Task: estimate the r2SCAN result for orthorhombic Ba3O9Sb2Y in Immm.
Answer: ΔEf -2.7 eV per atom

Experimentally, KMnO4 (Pnma) has a formation enthalpy of -837.2 kJ/mol (298.15 K).
Q: What does r2SCAN+U give for orthorhombic KMnO4 in Pnma?
A: The ΔEf is -1.4 eV per atom.

Q: What does r2SCAN+rVV10 give for tetragonal NaSbZn in P4/nmm?
A: The ΔEf is -0.4 eV per atom.

Task: estimate the r2SCAN+D4 result for monoclinic AsCl3O in P2_1/m.
Answer: ΔEf -0.8 eV per atom

Q: What does PBE give for FeF4 in R-3?
A: The ΔEf is -1.9 eV per atom.

Task: estimate the r2SCAN result for trigonal GaHPbSi in P3m1 (remark: doubtful: it relaxed to a cell whose proportions differ from the given one's by over 8%).
Answer: ΔEf 0.3 eV per atom

Q: What does r2SCAN+rVV10 give for CaICl in Pmn21?
A: The ΔEf is -2.3 eV per atom.

Task: estimate the r2SCAN+rVV10 result for orthorhombic AsSiTe2Zr2 in Pccm.
Answer: ΔEf -1.0 eV per atom

Task: estimate the r2SCAN result for B2 CuSc.
Answer: ΔEf -0.3 eV per atom

Task: estimate the r2SCAN result for hexagonal Be3FeV2 in P6_3/mmc (no spin).
Answer: ΔEf -0.1 eV per atom

Q: What does r2SCAN give for trigonal MoP8Pd in P-31c?
A: The ΔEf is -0.3 eV per atom.

Task: estimate the LDA result for Zr3Cu2 in I4/mmm.
Answer: ΔEf -0.1 eV per atom

Q: What does r2SCAN give for Re2TcB4C in P-6m2?
A: The ΔEf is -0.3 eV per atom.

Task: estimate the r2SCAN+D4 result for tetragonal TeTiZr in P4/nmm.
Answer: ΔEf -0.6 eV per atom

Task: estimate the PBE result for orthorhombic O6Sr2TiZr in Pmm2 (remark: doubtful: it includes the strain energy of another functional's geometry).
Answer: ΔEf -3.3 eV per atom

Q: What does r2SCAN give for RaHCl in P4/nmm?
A: The ΔEf is -1.8 eV per atom.